DFT results

r²SCAN predicts that YPaGe₂O₈ in I4̄m2 has an electron effective mass me* along the c direction of 16 m_0.